LuSi2TaO8 [I-4] by MACE-MPA-0+D3(BJ) (machine-learned potential) → unit cell volume 235.7 Å³, number of formula units Z 2
LaCu2SiP [#107] by r2SCAN → unit cell volume (Z = 2) 167.4 Å³, volume per atom 16.74 Å³
MoNiSn [#194] by PBEsol → unit cell volume 90.78 Å³, number of formula units Z 2
TlH2TeBr8 [P-1] by r2SCAN+rVV10 → unit cell volume (12 atoms) 360.7 Å³
SnS2 [Pbcn] by MS-B86bl → unit cell volume 275.2 Å³, number of atoms in the cell 12, volume per atom 22.94 Å³
InGa2AlO6 [C2/c] by r2SCAN → unit cell volume (40 atoms) 440.4 Å³, volume per atom 11.01 Å³
Zn2Cd2S2SeTe [#5] by PBEsol → unit cell volume (16 atoms) 395.9 Å³, volume per atom 24.74 Å³
HgP2 [#33] by PBEsol → unit cell volume (Z = 4) 271.8 Å³, volume per atom 22.65 Å³
WMoRuPt [#47] by PET-OMAD-S (machine-learned potential) → unit cell volume (4 atoms) 58.70 Å³
La2VTe5 [#6] by r2SCAN+rVV10 → unit cell volume (48 atoms) 1467 Å³
C24H32O5 [#1] by r2SCAN+rVV10 → unit cell volume 524.6 Å³, number of formula units Z 1
Ti4AlSi7 [#119] by r2SCAN → unit cell volume (24 atoms) 344.4 Å³
BiAlS3 [Pm] by r2SCAN+rVV10 → unit cell volume 251.4 Å³, number of atoms in the cell 10
Sc2Ge2Se7 [#12] by PBEsol → unit cell volume (Z = 2) 581.7 Å³
LiInS2 [#160] by PET-OMat-S (machine-learned potential) → unit cell volume (hexagonal axes) 281.3 Å³, number of formula units Z 3
HfMo3W2N6 [#156] by r2SCAN → unit cell volume (12 atoms) 123.7 Å³
Ag2HgGeSe4 [#121] by r2SCAN → unit cell volume (Z = 2) 425.6 Å³
HfInGa2 [#10] by r2SCAN → unit cell volume 629.1 Å³, number of atoms in the cell 32, volume per atom 19.66 Å³
LaAgPb2Al [#119] by PET-OMat-S (machine-learned potential) → unit cell volume 270.5 Å³, number of formula units Z 2, volume per atom 27.05 Å³
Fe2ScSbS5 [C2/m] by r2SCAN+rVV10 → unit cell volume (Z = 4) 751.7 Å³, volume per atom 20.88 Å³
Y4Co2InGa3 [#8] by PBEsol → unit cell volume (20 atoms) 407.0 Å³
hexagonal WC [#187] by PET-OMAD-S (machine-learned potential) → unit cell volume 20.63 Å³, number of formula units Z 1
TiMn2Pd8 [#12] by r2SCAN → unit cell volume (22 atoms) 327.1 Å³
NbVC [C2/m] by r2SCAN → unit cell volume (Z = 4) 151.4 Å³
RbKAuSb [#11] by BEEF-vdW → unit cell volume (Z = 2) 306.8 Å³
Pd3CuGa4 [#146] by r2SCAN → unit cell volume (hexagonal axes, Z = 3) 347.3 Å³
Pb3Zr2S7 [I4/mmm] by PBEsol → unit cell volume 587.5 Å³, number of formula units Z 2, volume per atom 24.48 Å³
La2BiTe [#141] by optPBE-vdW → unit cell volume (Z = 4) 574.1 Å³
Ni5Si2 [#66] by r2SCAN → unit cell volume (Z = 4) 303.2 Å³
L12 ZrIr3 [Pm-3m] by PW91 → unit cell volume 63.09 Å³, number of formula units Z 1
cubic K3Bi [Fm-3m] by PET-OMat-S (machine-learned potential) → unit cell volume (Z = 4) 666.6 Å³
Li3PrSb2 [#164] by SevenNet-l3i5 (machine-learned potential) → unit cell volume 136.3 Å³, number of formula units Z 1